DFT results

MS-PBEl predicts that the (100) surface of tetragonal SrNbIr (space group P4/nmm) (11.3 Å thin film) has an electron work function of 3.07 eV.

r²SCAN predicts that the (010) surface of Pt8Si2B (space group C2/m) has an electron work function of 5.07 eV.

r2SCAN+SOC predicts that the (101) surface of tetragonal VPt4 (space group I4/m) (9.8 Å thin film) has an electron work function of 5.13 eV.

r2SCAN+rVV10 predicts that the (40-1) surface of monoclinic SbTe2Se6 (space group C2/m) (outermost layer Se, subsurface Te, Se, Se and Sb) has an electron work function of 5.37 eV.

r²SCAN predicts that the (011) surface of orthorhombic CaAg2 (space group Imma) (outermost layer Ag, subsurface CaAg) has an electron work function of 3.54 eV.

r²SCAN gives the (130) surface of orthorhombic YTi4N6 (space group Cmcm) (outermost layer half a plane of YN, subsurface N) an electron work function of 2.88 eV.

PBEsol predicts that the (001) surface of NiBi2 (space group Pa-3) (9.7 Å film) has an electron work function of 3.95 eV.

r²SCAN gives the (20-21) surface of NiAs-type zirconium monotelluride (space group P6_3/mmc) an electron work function of 3.57 eV.

HSE06 gives the (100) surface of tetragonal Co3Pt (space group I4/mmm) (3.6 Å thin film) (remark: doubtful: the cells may be in different spin or electronic states, so their differences needn't come from the stated change) an electron work function of 4.58 eV.

r2SCAN+rVV10 predicts that the (02-21) surface of trigonal PtAgBi2 (space group P-3m1) has an electron work function of 4.26 eV.

LDA predicts that the (100) surface of TaFeSi (space group Pnma) (6.1 Å film) (remark: doubtful: the result may owe much to the strain of another method's geometry) has an electron work function of 4.85 eV.

r²SCAN predicts that the (110) surface of CsCl-type YIn (outermost layer YIn, subsurface YIn) has an electron work function of 3.67 eV.